Calculated properties

Compound  Symmetry  Functional  Remark  Cell volume V [Å³]  Number of formula units Z
CrAu8Ag2  P-1  SevenNet-0 (machine-learned potential)  not the ground state  196.7  1